Within DFT-r2SCAN, Ti2CrGa in P4/mmm is found to have a mean field temperature of 580 K, a Curie Weiss temperature of 456 K and a magnon bandwidth of 381 meV.
Na3Ag2HP4O14 in P-1 was studied in DFT-r2SCAN, where its mean field temperature equals 78 K, its Curie Weiss temperature equals -76 K, its magnon bandwidth equals 41 meV, its fastest magnon speed equals 32 km/s and its slowest magnon speed equals 0.56 km/s.
Cu2MgV2O8 in P2_1/c was studied in r2SCAN+U, where its mean field temperature equals 15 K, its Curie Weiss temperature equals -8.8 K, its magnon bandwidth equals 9.0 meV and its fastest magnon speed equals 3.7 km/s.
ScMgRu4Ga2 in P4/mmm was studied in DFT-r2SCAN, where its mean field temperature equals 207 K, its Curie Weiss temperature equals 207 K and its magnon bandwidth equals 410 meV.